Computed values

| Compound | Space group | Functional | Energy above hull [meV/atom] | Cohesive energy [eV/atom] | States at Fermi level [per eV per atom] | Unenhanced Sommerfeld coefficient [mJ/(mol K²)] | Density [g/cm³] | Formation energy with spin-orbit coupling [eV/atom] |
|---|---|---|---|---|---|---|---|---|
| intermetallic HfPt2Au | Pmmn | r2SCAN meta-GGA | 36 | 6.20 | 0.35 | 3.28 | 19.01 | -0.897 |